How well do first-principles methods describe TlCl (Fm-3m)?

Density. Calculations give 5.731 g/cm³ with DFT (PBE), 5.95 g/cm³ with r2SCANh, 5.767 g/cm³ with hybrid DFT (HSE06) and 5.98 g/cm³ with DFT (r2SCAN). Measurements give 6.37 g/cm³ (NaCl structure).